First-principles data

Crystal, Symmetry, Theory, Result, experiment
rhombohedral ordered Mg0.4Zn0.6, "R-3m, no. 166", PBEsol, density 4.702 g/cm³; mean distance to the nearest neighbour 2.759 Å; lattice constant a 3.014 Å; lattice constant c 32.95 Å; mean distance from the Zn site to its 12 nearest neighbours 2.895 Å, -
MnRh5Ga6, Immm, PBEsol, density 10.39 g/cm³; mean distance to the nearest neighbour 2.542 Å; lattice constant a 4.198 Å; lattice constant b 5.962 Å; lattice constant c 12.61 Å; mean distance from the Rh site to its 8 nearest neighbours 2.587 Å, -
monoclinic ordered CaGe0.75Si0.25, "Pm, no. 6", r2SCAN, density 3.46 g/cm³; energy above competing phases 18 meV/atom; cohesive energy 3.78 eV/atom; states at Fermi level 0.33 per eV per atom, -
hexagonal CrSi2, -, r2SCAN, density 5.17 g/cm³; energy above competing phases 21 meV/atom; cohesive energy 4.52 eV/atom, density 4910 kg/m³ (C40)